CoIn3Pd4 (space group P2/m), (001)-plane biaxial strain: +0.8% by PBEsol+DMFT -> linear specific heat coefficient γ 72.552 mJ/(mol K²)
Mg2Ni3W (space group P4/mmm) by PBEsol+DMFT -> linear specific heat coefficient γ 9.510 mJ/(mol K²)